Formula; Space group; Theory; Result
PbSrBa2S4; Imma; r2SCAN+rVV10 shifted to the HSE06 gap; "refractive index n along [100] at λ = 589 nm 2.49; refractive index n along [010] at λ = 589 nm 2.53; real part of the refractive index for E ∥ c at 589 nm 2.50"
CaSbO2I; P21/m; r2SCAN shifted to the HSE06 gap; "RI at 589 nm (vibration direction 41° from a) 2.12; refractive index n along [010] at λ = 589 nm 2.19; n (λ = 589 nm, E at 27° to c) 2.23"
La2HfO5; Cmcm; r2SCAN shifted to the HSE06 gap; "refractive index n along [100] at λ = 589 nm 1.91; refractive index n along [010] at λ = 589 nm 1.95; real part of the refractive index for E ∥ c at 589 nm 1.93"
Sr3Na2Cl8; C2/m; r2SCAN+rVV10 shifted to the HSE06 gap; "refractive index at 589 nm nearly normal to the bc plane 1.60; refractive index n along [010] at λ = 589 nm 1.61; n (λ = 589 nm, E at 9° to c) 1.62"
Tm2K3SbTe6; C2/m; r2SCAN+rVV10 shifted to the HSE06 gap; "refractive index along c* at a wavelength of 589 nm 2.89; refractive index n along [010] at λ = 589 nm 3.44; refractive index n along [100] at λ = 589 nm 3.44"
C8H14N2O5; Cc; r2SCAN+rVV10 shifted to the HSE06 gap; "refractive index n along [010] at λ = 589 nm 1.59; refractive index at 589 nm nearly normal to the bc plane 1.59; n (λ = 589 nm, E at 10° to c) 1.62"
V3OF11; P21; r2SCAN+U+rVV10 shifted to the HSE06 gap; "refractive index n along [010] at λ = 589 nm 1.75; refractive index n along [100] at λ = 589 nm 1.76; refractive index along c* at a wavelength of 589 nm 1.89"
Cu2DyGdO2Se2; P4mm; r2SCAN shifted to the HSE06 gap; "n(E ⊥ c) at 589 nm 2.85; real part of the refractive index for E ∥ c at 589 nm 2.71"
FrBi2F7; Cmmm; r2SCAN shifted to the HSE06 gap + spin-orbit coupling; "refractive index n along [100] at λ = 589 nm 1.73; refractive index n along [010] at λ = 589 nm 1.76; real part of the refractive index for E ∥ c at 589 nm 1.82"
HgKRbBr4; P21/m; r2SCAN+rVV10 shifted to the HSE06 gap; "refractive index n along [010] at λ = 589 nm 1.85; RI at 589 nm (vibration direction 3° from a) 1.86; 589 nm index of refraction with vibration direction nearly normal to (001) 1.87"
AuPS4; P-1; r2SCAN+rVV10 shifted to the HSE06 gap; "refractive index at 589 nm for light polarized at 37° to b 2.32; RI at 589 nm (vibration direction 28° from a) 2.43; n (λ = 589 nm, E at 40° to c) 3.29"
SnRb2Te3O12; R-3m; r2SCAN shifted to the HSE06 gap; "n(E ⊥ c) at 589 nm 1.84; real part of the refractive index for E ∥ c at 589 nm 1.87"